DFT results

Calculations on Y2Cl3 in C2/m with HSE06 with spin–orbit coupling yield a Seebeck coefficient along the most conductive principal axis at 600 K without doping of -784 μV/K and a Seebeck coefficient along the most conductive principal axis at 900 K without doping of -536 μV/K.

Calculations on Y2GeNbN5 in Cmc21 with HSE06 with spin–orbit coupling yield an intrinsic Saa(600 K) of -605 μV/K, an intrinsic Saa(900 K) of -463 μV/K and an intrinsic Seebeck coefficient along the b axis at 900 K of 55 μV/K.

Calculations on HgCdOSe in Pca21 with r2SCAN with spin–orbit coupling (remark: The undoped crystal's own electrons and holes change the coefficient by 10 μV/K or more up to 10²⁰ per cm³ at 300 K, up to 10²¹ at 600 K and up to 10²¹ at 900 K, and the second set's often at heavier doping and lower temperature too. Those values, of which some even have their sign reversed, hang on the overlap, and on giving electrons and holes the same relaxation time. r2SCAN can close a real gap. HSE06 gives these bands a gap of 0.16 eV) yield an intrinsic S at room temperature of -37 μV/K, an intrinsic S at 600 K of -49 μV/K and an intrinsic S at 900 K of -58 μV/K.

Calculations on GeIn₃O₆ in No. 36 with r2SCAN with spin–orbit coupling (remark: The undoped crystal's own electrons and holes change the coefficient by 10 μV/K or more up to 10²¹ per cm³ at 300 K, up to 10²¹ at 600 K and up to 10²¹ at 900 K, and the second set's often at heavier doping and lower temperature too. Those values, of which some even have their sign reversed, hang on the overlap, and on giving electrons and holes the same relaxation time. r2SCAN can close a real gap. HSE06 gives these bands no gap) yield a thermoelectric power of the undoped crystal parallel to the c axis at room temperature of -2 μV/K, a thermoelectric power of the undoped crystal parallel to the c axis at 600 K of -4 μV/K and a thermoelectric power of the undoped crystal parallel to the c axis at 900 K of -5 μV/K.

Calculations on In2S in P31m with r2SCAN with spin–orbit coupling (remark: The undoped crystal's own electrons and holes change the coefficient by 10 μV/K or more up to 10²⁰ per cm³ at 300 K, up to 10²⁰ at 600 K and up to 10²¹ at 900 K, and the second set's often at heavier doping and lower temperature too. Those values hang on the overlap, and on giving electrons and holes the same relaxation time. r2SCAN can close a real gap. HSE06 gives these bands no gap) yield an intrinsic S at room temperature of 53 μV/K, an intrinsic S at 600 K of 54 μV/K and an intrinsic S at 900 K of 44 μV/K.

With r2SCAN with spin–orbit coupling, we obtain for B₂Ir₂Sr in No. 70 (remark: The undoped crystal's own electrons and holes change the coefficient by 10 μV/K or more up to 10²¹ per cm³ at 300 K, up to 10²¹ at 600 K and up to 10²¹ at 900 K, and the second set's often at heavier doping and lower temperature too. Those values hang on the overlap, and on giving electrons and holes the same relaxation time. r2SCAN can close a real gap. HSE06 gives these bands no gap) an intrinsic S at room temperature of 17 μV/K, an intrinsic S at 600 K of 30 μV/K and an intrinsic S at 900 K of 33 μV/K.

Calculations on TaN in I41md with HSE06 with spin–orbit coupling yield an intrinsic Saa(600 K) of 306 μV/K, an intrinsic Saa(900 K) of 190 μV/K, a thermoelectric power of the undoped crystal parallel to the c axis at 600 K of 49 μV/K and a thermoelectric power of the undoped crystal parallel to the c axis at 900 K of 40 μV/K.

Calculations on Cu₂GeS₂Se₂Zn in No. 31 with HSE06 with spin–orbit coupling yield an intrinsic Saa(900 K) of -420 μV/K, an intrinsic Seebeck coefficient along the b axis at 900 K of -483 μV/K and a thermoelectric power of the undoped crystal parallel to the c axis at 900 K of -563 μV/K.

With HSE06 with spin–orbit coupling, we obtain for Al₂As₄Ba₂Sr in No. 12 an intrinsic S at 600 K of -242 μV/K and an intrinsic S at 900 K of -189 μV/K.

With r2SCAN with spin–orbit coupling, we obtain for As₄Ba₃Si₂ in No. 15 (remark: The undoped crystal's own electrons and holes change the coefficient by 10 μV/K or more up to 10¹⁹ per cm³ at 900 K, and the second set's often at heavier doping and lower temperature too. Those values hang on the gap, and on giving electrons and holes the same relaxation time. r2SCAN usually makes a gap too narrow. HSE06 gives these bands a gap of 1.32 eV) a Seebeck coefficient along the most conductive principal axis at 600 K without doping of -764 μV/K, a Seebeck coefficient along the most conductive principal axis at 900 K without doping of -554 μV/K, a S (undoped, second-best conducting axis, 600 K) of -633 μV/K, a S (undoped, second-best conducting axis, 900 K) of -490 μV/K, a zero-doping Seebeck coefficient at 600 K in the third most conductive principal direction of 38 μV/K and a zero-doping Seebeck coefficient at 900 K in the third most conductive principal direction of -109 μV/K.

With HSE06 with spin–orbit coupling, we obtain for 2H-MoTe₂ an intrinsic S at 600 K of -332 μV/K and an intrinsic S at 900 K of -232 μV/K.

Calculations on Ag₂BiScSe₄ in No. 10 with HSE06 with spin–orbit coupling yield an intrinsic S at 600 K of 62 μV/K and an intrinsic S at 900 K of 72 μV/K.

With r2SCAN with spin–orbit coupling, we obtain for CoCuS₄Zr in No. 74 (remark: The undoped crystal's own electrons and holes change the coefficient by 10 μV/K or more up to 10¹⁸ per cm³ at 300 K, up to 10²⁰ at 600 K and up to 10²⁰ at 900 K, and the second set's often at heavier doping and lower temperature too. Those values, of which some even have their sign reversed, hang on the gap, and on giving electrons and holes the same relaxation time. r2SCAN usually makes a gap too narrow) a thermoelectric power of the undoped crystal parallel to the c axis at room temperature of -158 μV/K, a thermoelectric power of the undoped crystal parallel to the c axis at 600 K of -93 μV/K and a thermoelectric power of the undoped crystal parallel to the c axis at 900 K of -63 μV/K.

Calculations on RuMo2Se4 in P-1 with r2SCAN with spin–orbit coupling (remark: The undoped crystal's own electrons and holes change the coefficient by 10 μV/K or more up to 10¹⁸ per cm³ at 600 K and up to 10¹⁹ at 900 K, and the second set's often at heavier doping and lower temperature too. Those values, of which some even have their sign reversed, hang on the gap, and on giving electrons and holes the same relaxation time. r2SCAN usually makes a gap too narrow. HSE06 gives these bands a gap of 0.85 eV) yield a zero-doping Seebeck coefficient at room temperature in the third most conductive principal direction of 207 μV/K, a zero-doping Seebeck coefficient at 600 K in the third most conductive principal direction of 76 μV/K and a zero-doping Seebeck coefficient at 900 K in the third most conductive principal direction of 57 μV/K.

With r2SCAN with spin–orbit coupling, we obtain for Cu2SnSeS2 in Cmc21 (remark: The undoped crystal's own electrons and holes change the coefficient by 10 μV/K or more up to 10¹⁹ per cm³ at 300 K, up to 10²⁰ at 600 K and up to 10²⁰ at 900 K, and the second set's often at heavier doping and lower temperature too. Those values, of which some even have their sign reversed, hang on the gap, and on giving electrons and holes the same relaxation time. r2SCAN usually makes a gap too narrow. HSE06 gives these bands a gap of 0.60 eV) an intrinsic Saa(300 K) of -92 μV/K, an intrinsic Saa(600 K) of -106 μV/K, an intrinsic Saa(900 K) of -151 μV/K, an intrinsic Seebeck coefficient along the b axis at room temperature of -44 μV/K, an intrinsic Seebeck coefficient along the b axis at 600 K of -45 μV/K and an intrinsic Seebeck coefficient along the b axis at 900 K of -57 μV/K.

With HSE06 with spin–orbit coupling, we obtain for BaCaZnSb2 in Cmc21 an intrinsic Saa(300 K) of -438 μV/K, an intrinsic Saa(600 K) of -265 μV/K, an intrinsic Saa(900 K) of -206 μV/K, an intrinsic Seebeck coefficient along the b axis at 600 K of 79 μV/K and an intrinsic Seebeck coefficient along the b axis at 900 K of 68 μV/K.